Computed values

compound & space group & method & result \\
\hline
hcp Au & P6$_3$/mmc & PET-OMat-S (machine-learned potential) & unit-cell volume (2 atoms) 35.95 Å³; volume per atom 17.98 Å³ \\
La2Zn2AsSbO2 & P4mm & DFT-PBEsol & volume of the conventional unit cell (8 atoms) 155.8 Å³; volume per atom 19.48 Å³ \\